Computed values

compound & symmetry & functional & result \\
\hline
Ge4NbV & C2/m, #12 & r2SCAN & electric field gradient (EFG) Vzz at niobium nuclei -1.88 ×10²¹ V/m²; η of the EFG at Nb 0.50; Nb NQCC (absolute value) 14.6 MHz; highest nuclear quadrupole resonance frequency of niobium 2.38 MHz; electric field gradient (EFG) Vzz at vanadium nuclei -1.38 ×10²¹ V/m²; η of the EFG at V 0.96 \\
BrCl3Sr2 & Amm2, #38 & r2SCAN+rVV10 & electric field gradient (EFG) Vzz at bromine nuclei -7.29 ×10²¹ V/m²; η of the EFG at Br 0.66; Br NQCC (absolute value) 54.4 MHz; highest nuclear quadrupole resonance frequency of bromine 29.1 MHz \\
KCmGeS4 & P2_1, #4 & r2SCAN+rVV10 & electric field gradient (EFG) Vzz at potassium nuclei 0.85 ×10²¹ V/m²; η of the EFG at K 0.23; K NQCC (absolute value) 1.25 MHz; highest nuclear quadrupole resonance frequency of potassium 0.628 MHz; electric field gradient (EFG) Vzz at germanium nuclei -2.93 ×10²¹ V/m²; η of the EFG at Ge 0.64 \\
GdSiTc & P4/nmm, #129 & r2SCAN & electric field gradient (EFG) Vzz at gadolinium nuclei -6.84 ×10²¹ V/m²; η of the EFG at Gd 0.00; Gd NQCC (absolute value) 210 MHz; highest nuclear quadrupole resonance frequency of gadolinium 105 MHz; electric field gradient (EFG) Vzz at technetium nuclei 14.4 ×10²¹ V/m²; η of the EFG at Tc 0.00 \\
VWCr2 & P4/mmm & r2SCAN & electric field gradient (EFG) Vzz at vanadium nuclei 0.27 ×10²¹ V/m²; η of the EFG at V 0.00; V NQCC (absolute value) 0.338 MHz; highest nuclear quadrupole resonance frequency of vanadium 0.072 MHz; electric field gradient (EFG) Vzz at tungsten nuclei -2.48 ×10²¹ V/m²; η of the EFG at W 0.00 \\
Bi3MgRh4Sr2 & P-4m2, #115 & r2SCAN & electric field gradient (EFG) Vzz at strontium nuclei 1.28 ×10²¹ V/m²; η of the EFG at Sr 0.01; Sr NQCC (absolute value) 9.44 MHz; highest nuclear quadrupole resonance frequency of strontium 1.57 MHz; electric field gradient (EFG) Vzz at magnesium nuclei 0.28 ×10²¹ V/m²; η of the EFG at Mg 0.00 \\
Y6Bi2AsTe3 & C2/m & r2SCAN+rVV10 & electric field gradient (EFG) Vzz at bismuth nuclei 4.78 ×10²¹ V/m²; η of the EFG at Bi 0.69; Bi NQCC (absolute value) 48.8 MHz; highest nuclear quadrupole resonance frequency of bismuth 7.80 MHz; electric field gradient (EFG) Vzz at arsenic nuclei -2.61 ×10²¹ V/m²; η of the EFG at As 0.09 \\
Y5Ag4Al & P4/mmm & r2SCAN & electric field gradient (EFG) Vzz at aluminum nuclei -1.05 ×10²¹ V/m²; η of the EFG at Al 0.00; Al NQCC (absolute value) 3.71 MHz; highest nuclear quadrupole resonance frequency of aluminum 1.11 MHz \\
Ca3Th2UN6 & C2/m & r2SCAN & electric field gradient (EFG) Vzz at thorium nuclei 38.3 ×10²¹ V/m²; η of the EFG at Th 0.05; Th NQCC (absolute value) 2883 MHz; highest nuclear quadrupole resonance frequency of thorium 865 MHz \\
Au4Bi5Mg & C2/m, #12 & r2SCAN+rVV10 & electric field gradient (EFG) Vzz at magnesium nuclei 1.16 ×10²¹ V/m²; η of the EFG at Mg 0.64; Mg NQCC (absolute value) 5.56 MHz; highest nuclear quadrupole resonance frequency of magnesium 1.56 MHz \\
SrLa5Se8 & I-4 & r2SCAN+rVV10 & electric field gradient (EFG) Vzz at strontium nuclei 2.96 ×10²¹ V/m²; η of the EFG at Sr 0.00; Sr NQCC (absolute value) 21.9 MHz; highest nuclear quadrupole resonance frequency of strontium 3.64 MHz \\
Fe8Sc3Ta & P3m1, #156 & r2SCAN & electric field gradient (EFG) Vzz at tantalum nuclei -2.60 ×10²¹ V/m²; η of the EFG at Ta 0.00; Ta NQCC (absolute value) 199 MHz; highest nuclear quadrupole resonance frequency of tantalum 42.6 MHz \\
Ba2BiSnTe5 & Cmc2_1, #36 & r2SCAN+rVV10 & electric field gradient (EFG) Vzz at bismuth nuclei -19.8 ×10²¹ V/m²; η of the EFG at Bi 0.45; Bi NQCC (absolute value) 202 MHz; highest nuclear quadrupole resonance frequency of bismuth 33.1 MHz; electric field gradient (EFG) Vzz at tin nuclei -9.02 ×10²¹ V/m²; η of the EFG at Sn 0.90 \\
Ga4GeSb2Se & I-42m, #121 & r2SCAN+rVV10 & electric field gradient (EFG) Vzz at gallium nuclei 10.1 ×10²¹ V/m²; η of the EFG at Ga 0.52; Ga NQCC (absolute value) 41.7 MHz; highest nuclear quadrupole resonance frequency of gallium 21.8 MHz; electric field gradient (EFG) Vzz at germanium nuclei -1.47 ×10²¹ V/m²; η of the EFG at Ge 0.00 \\
BaNpS3 & Pnma, #62 & r2SCAN+rVV10 & electric field gradient (EFG) Vzz at barium nuclei -4.52 ×10²¹ V/m²; η of the EFG at Ba 0.18; Ba NQCC (absolute value) 25.8 MHz; highest nuclear quadrupole resonance frequency of barium 13.0 MHz \\
Al2Dy & Fd-3m, #227 & r2SCAN & electric field gradient (EFG) Vzz at dysprosium nuclei 0.00 ×10²¹ V/m²; electric field gradient (EFG) Vzz at aluminum nuclei 1.17 ×10²¹ V/m²; η of the EFG at Al 0.00; Al NQCC (absolute value) 4.15 MHz; highest nuclear quadrupole resonance frequency of aluminum 1.24 MHz \\
α-AgAlO2 & - & r2SCAN & electric field gradient (EFG) Vzz at silver nuclei -17.0 ×10²¹ V/m²; η of the EFG at Ag 0.00; electric field gradient (EFG) Vzz at aluminum nuclei 1.10 ×10²¹ V/m²; η of the EFG at Al 0.00; Al NQCC (absolute value) 3.90 MHz; highest nuclear quadrupole resonance frequency of aluminum 1.17 MHz \\
C18H14N4O2 & P-1, #2 & r2SCAN+rVV10 & electric field gradient (EFG) Vzz at oxygen nuclei -15.2 ×10²¹ V/m²; η of the EFG at O 0.31; O NQCC (absolute value) 9.39 MHz; highest nuclear quadrupole resonance frequency of oxygen 2.77 MHz \\
AuNiZn2 & P4/mmm, #123 & r2SCAN & electric field gradient (EFG) Vzz at nickel nuclei 0.25 ×10²¹ V/m²; η of the EFG at Ni 0.02; Ni NQCC (absolute value) 0.961 MHz; highest nuclear quadrupole resonance frequency of nickel 0.481 MHz; electric field gradient (EFG) Vzz at zinc nuclei 0.13 ×10²¹ V/m² \\
GeMnTi & Pnma, #62 & r2SCAN & electric field gradient (EFG) Vzz at titanium nuclei -1.31 ×10²¹ V/m²; η of the EFG at Ti 0.20; Ti NQCC (absolute value) 7.80 MHz; highest nuclear quadrupole resonance frequency of titanium 1.66 MHz; electric field gradient (EFG) Vzz at manganese nuclei 1.86 ×10²¹ V/m²; η of the EFG at Mn 0.61 \\
Nb2Ru3Zn2 & C2/m, #12 & r2SCAN & electric field gradient (EFG) Vzz at niobium nuclei 5.17 ×10²¹ V/m²; η of the EFG at Nb 0.54; Nb NQCC (absolute value) 40.0 MHz; highest nuclear quadrupole resonance frequency of niobium 6.51 MHz; electric field gradient (EFG) Vzz at zinc nuclei -4.63 ×10²¹ V/m²; η of the EFG at Zn 0.82 \\
GaZn3 & P2_1/m, #11 & r2SCAN & electric field gradient (EFG) Vzz at gallium nuclei -9.38 ×10²¹ V/m²; η of the EFG at Ga 0.35; Ga NQCC (absolute value) 38.8 MHz; highest nuclear quadrupole resonance frequency of gallium 19.8 MHz \\
Cr2Na3SbTe6 & C2/m, #12 & r2SCAN+rVV10 & electric field gradient (EFG) Vzz at chromium nuclei 0.19 ×10²¹ V/m²; η of the EFG at Cr 0.13; Cr NQCC (absolute value) 0.689 MHz; highest nuclear quadrupole resonance frequency of chromium 0.346 MHz; electric field gradient (EFG) Vzz at antimony nuclei 1.17 ×10²¹ V/m²; η of the EFG at Sb 0.32 \\
CsLi2BS3 & Pnma & r2SCAN & electric field gradient (EFG) Vzz at cesium nuclei 5.83 ×10²¹ V/m²; η of the EFG at Cs 0.54; Cs NQCC (absolute value) 0.483 MHz; highest nuclear quadrupole resonance frequency of cesium 0.100 MHz; electric field gradient (EFG) Vzz at lithium nuclei 0.10 ×10²¹ V/m²; η of the EFG at Li 0.99 \\
CsO3U & Pm-3m, #221 & r2SCAN+U & electric field gradient (EFG) Vzz at cesium nuclei 0.00 ×10²¹ V/m²; electric field gradient (EFG) Vzz at uranium nuclei 0.00 ×10²¹ V/m²; electric field gradient (EFG) Vzz at oxygen nuclei 2.60 ×10²¹ V/m²; η of the EFG at O 0.00; O NQCC (absolute value) 1.61 MHz; highest nuclear quadrupole resonance frequency of oxygen 0.482 MHz \\
Sr4IrGa & C2/c & r2SCAN & electric field gradient (EFG) Vzz at gallium nuclei 4.04 ×10²¹ V/m²; η of the EFG at Ga 0.34; Ga NQCC (absolute value) 16.7 MHz; highest nuclear quadrupole resonance frequency of gallium 8.51 MHz \\
O10P3Sn2 & P2_1/m, #11 & r2SCAN & electric field gradient (EFG) Vzz at tin nuclei -15.7 ×10²¹ V/m²; η of the EFG at Sn 0.43 \\
NbNiZn & P63/mmc & r2SCAN & electric field gradient (EFG) Vzz at niobium nuclei 4.12 ×10²¹ V/m²; η of the EFG at Nb 0.00; Nb NQCC (absolute value) 31.9 MHz; highest nuclear quadrupole resonance frequency of niobium 5.32 MHz; electric field gradient (EFG) Vzz at nickel nuclei 1.60 ×10²¹ V/m²; η of the EFG at Ni 0.00 \\
BiC2InTi4 & P-6m2, #187 & r2SCAN & electric field gradient (EFG) Vzz at indium nuclei -26.9 ×10²¹ V/m²; η of the EFG at In 0.00; In NQCC (absolute value) 502 MHz; highest nuclear quadrupole resonance frequency of indium 83.7 MHz; electric field gradient (EFG) Vzz at carbon nuclei 0.22 ×10²¹ V/m²; η of the EFG at C 0.00 \\
Cu2NiYZn & Imm2, #44 & r2SCAN & electric field gradient (EFG) Vzz at yttrium nuclei 6.49 ×10²¹ V/m²; η of the EFG at Y 0.04; electric field gradient (EFG) Vzz at nickel nuclei -2.54 ×10²¹ V/m²; η of the EFG at Ni 0.22; Ni NQCC (absolute value) 9.95 MHz; highest nuclear quadrupole resonance frequency of nickel 5.02 MHz \\
GeNb6Sb & Pm-3, #200 & r2SCAN & electric field gradient (EFG) Vzz at niobium nuclei 5.20 ×10²¹ V/m²; η of the EFG at Nb 0.28; Nb NQCC (absolute value) 40.2 MHz; highest nuclear quadrupole resonance frequency of niobium 6.66 MHz; electric field gradient (EFG) Vzz at germanium nuclei 0.00 ×10²¹ V/m²; electric field gradient (EFG) Vzz at antimony nuclei 0.00 ×10²¹ V/m² \\
AgBr6K2Ni & I4/m, #87 & r2SCAN+U+rVV10 & electric field gradient (EFG) Vzz at potassium nuclei -0.74 ×10²¹ V/m²; η of the EFG at K 0.00; K NQCC (absolute value) 1.07 MHz; highest nuclear quadrupole resonance frequency of potassium 0.537 MHz; electric field gradient (EFG) Vzz at silver nuclei -2.10 ×10²¹ V/m²; η of the EFG at Ag 0.00 \\